With DFT-r2SCAN, we obtain for cubic ordered Ga0.875Al0.125P (F-43m) a highest polar longitudinal frequency of 448 cm-1.
With r²SCAN and r²SCAN+rVV10, we obtain for C2H6KN4O4P (Fdd2) a highest polar longitudinal frequency of 3572 cm-1.